DFT results

TcIr2 [Cmcm] / r²SCAN / crystallographic density D_x: 18.92 g/cm³ / decomposition energy (negative if stable): -19 meV/atom / cohesive energy E_c: 7.09 eV atom⁻¹ / density of states at the Fermi level: 0.62 per eV per atom
Ni2Th3N5 [Immm] / r²SCAN / crystallographic density D_x: 10.79 g/cm³ / decomposition energy (negative if stable): -15 meV/atom / cohesive energy E_c: 6.42 eV atom⁻¹ / density of states at the Fermi level: 0.19 per eV per atom
CdMgSe2 [R3m] / GGA-PBEsol / crystallographic density D_x: 4.502 g/cm³ / mean nearest-neighbor separation: 2.588 Å / a-axis length: 4.259 Å / unit cell dimension c: 20.76 Å / average of the 4 shortest interatomic distances from the Mg site: 2.578 Å
Pb2VTcO6 [C2/m] / r²SCAN+U / crystallographic density D_x: 8.96 g/cm³ / decomposition energy (negative if stable): 47 meV/atom